{"compound": "ZnCu2NiY", "space_group": "Imm2", "method": "r2SCAN", "remark": "metallic, and in good metals electrons carry most of the heat", "Pugh ratio (K/G)": 3.91, "P-wave velocity VP [km s⁻¹]": 4.52, "shear wave velocity [km s⁻¹]": 1.97, "Debye sound velocity vD [km s⁻¹]": 2.23, "ΘD [K]": 265, "minimum lattice thermal conductivity [W/(m K)]": 0.75}